Simulation summary

At the r2SCAN+U+rVV10 level, Na3Tl3CrBr8 in C2/m shows a ΔHf of -1.25 eV atom⁻¹.
At the r2SCAN level, trigonal CGe6Zr10 in P-31m shows a ΔHf of -0.94 eV atom⁻¹.
According to r2SCAN, double perovskite MoO6Sr2Zn in I4/m has a ΔHf of -2.59 eV atom⁻¹.
According to r2SCAN+rVV10, orthorhombic LaSe3Zr in Cmcm has a ΔHf of -1.95 eV atom⁻¹.
According to HSE06, orthorhombic palladium disulfide has a ΔHf of -0.40 eV atom⁻¹. When PdS2 (Pbca) is measured, the formation enthalpy is -19.4 kcal/mol (298 K).
At the r2SCAN level, a substitutionally disordered alloy of (Ag0.125Cu0.875)2CdSiS4 in Pmn21 shows a ΔHf of -0.63 eV atom⁻¹.
At the r2SCAN level, cubic AuNiPdSn in F-43m shows a ΔHf of -0.17 eV atom⁻¹.
At the r2SCAN+rVV10 level, rhombohedral SbScSe2 in R-3m shows a ΔHf of -1.12 eV atom⁻¹.
According to HSE06, Ti3HfO in Pm-3m has a ΔHf of -1.07 eV atom⁻¹.
According to MACE-MPA-0 (machine-learned potential), Zr2Nb9 in C2/m has a ΔHf of 0.03 eV atom⁻¹.
According to PET-OMat-S (machine-learned potential), ThMn12-type Fe12La has a ΔHf of 0.06 eV atom⁻¹.
At the r2SCANh level, monoclinic GeIn2MgN4 in Pc shows a ΔHf of -0.41 eV atom⁻¹.